compound & symmetry & case & theory & mean atomic volume [Å^3/atom] \\
\hline
Ag2ZnSnTe4 & I-42m & - & r2SCAN meta-GGA & 32.2 \\
In4Bi2SeS & F222 & - & PET-OMat-S (machine-learned potential) & 28.2 \\
tetragonal Ca$_{2}$Rh$_{4}$AlSi$_{3}$ & #115 & - & r2SCAN meta-GGA & 16.8 \\
rhombohedral Pb$_{2}$Zn$_{3}$S$_{3}$Se$_{2}$ & #160 & - & DFT (PBEsol) & 25.2 \\
tetragonal MgAu$_{5}$Ge & #123 & - & r2SCAN meta-GGA & 18.2 \\
Zr2MnZn & P4/mmm & - & r2SCAN meta-GGA & 18.6 \\
monoclinic HfZrSnS$_{6}$ & #8 & - & vdW-DF3-opt1 & 22.4 \\
CoNi4 & R-3m & +2.4% uniaxial strain along [0001] & EAM (force field) & 11.2 \\
trigonal SrZnCdF$_{6}$ & #149 & (0001) biaxial strain, ε = +2% & r2SCAN meta-GGA & 15.4 \\
monoclinic MgHg$_{2}$Se$_{3}$ & #8 & - & r2SCAN meta-GGA & 28.4 \\
rhombohedral Sc$_{4}$RhPd$_{2}$ & #166 & - & r2SCAN meta-GGA & 19.4 \\
trigonal Sc$_{2}$H$_{2}$IBr$_{3}$ & #156 & - & r²SCAN+D3(BJ) & 20.4 \\